crystal & space group & method & result \\
\hline
interface between Pt(111) and Al$_2$O$_3$(01−12) (corundum structure) & - & r2SCAN+rVV10 & spacing 2.11 Å \\
monoclinic TaNb$_5$Ru$_4$ & C2/m & r²SCAN & mean Bader basin volume (Ta) 14.6 Å³; mean Bader basin volume (Nb) 14.2 Å³; mean Bader basin volume (Ru) 18.8 Å³ \\